* Ti2GeSi [P2_1/m], As at infinite dilution: DFT-r2SCAN (remark: it replaces Ge) solution energy E_sol at solute saturation 0.64 eV, misfit volume ΔV 0.1 Å³ per solute atom
* SrPdSn3 [I4mm], Te at infinite dilution: DFT-r2SCAN (remark: it replaces Sn) solution energy E_sol at solute saturation 1.85 eV, misfit volume ΔV 7.3 Å³ per solute atom
* Y2C electride, dilute Mg atom occupying an Y lattice site: r²SCAN+rVV10 solution energy E_sol at solute saturation 0.70 eV, misfit volume ΔV -5.2 Å³ per solute atom
* Ru9Zn7Sb8 [Fm-3m], Te at infinite dilution: DFT-r2SCAN (remark: it replaces Sb) solution energy E_sol at solute saturation 0.40 eV, misfit volume ΔV -0.1 Å³ per solute atom
* alpha-FeSi2, Mg at infinite dilution: DFT-r2SCAN (remark: it replaces Si) solution energy E_sol at solute saturation 0.88 eV, misfit volume ΔV 6.0 Å³ per solute atom
* CeRhAl [Pnma], Cu at infinite dilution: DFT-r2SCAN (remark: it replaces Rh) solution energy E_sol at solute saturation -0.05 eV, misfit volume ΔV 0.7 Å³ per solute atom
* HfAl4C4 [P-3m1], Co at infinite dilution: DFT-r2SCAN (remark: it replaces Al) solution energy E_sol at solute saturation 2.60 eV, misfit volume ΔV -1.4 Å³ per solute atom, magnetic moment m of the solute 1.9 μ_B
* FeB-type TiSi [Pnma], dilute Pd solute: DFT-r2SCAN (remark: it replaces Ti) solution energy E_sol at solute saturation 1.45 eV, misfit volume ΔV 0.8 Å³ per solute atom